DFT results

Formula	Space group	Method	Remark	Total spin moment [μB per formula unit]
InI2	Pnna, orthorhombic	HSE06 hybrid DFT	-	0.00
Tm3Ir2Cd	P4/mmm	r2SCAN meta-GGA	4f moments left out	0.00
Cs2Fe2HfO3(PO4)2	R3, rhombohedral	HSE06 hybrid DFT	-	0.00
Co2PdNi3	P3m1, trigonal	DFT (PBEsol)	another spin order may be lower	5.61
Mo2Zn9Ga3	P-3m1	r2SCAN+rVV10	-	0.00
PbOsF6	R-3	BEEF-vdW	another spin order may be lower	2.0
Sr2YSbO6	P21/c	DFT (PBE)	-	0.00
SrMnGeO5	P212121, orthorhombic	r2SCAN+U	-	3.00
Cs2ThMo3O12	R3	r2SCAN meta-GGA	-	0.00
ErAsO4	I41/amd	r2SCAN meta-GGA	4f moments left out	0.00
FeCo4Ni	P3m1, trigonal	r2SCAN meta-GGA	another spin order may be lower	10.70
Hf3Tl2B4	P-6m2, hexagonal	r2SCAN meta-GGA	-	0.00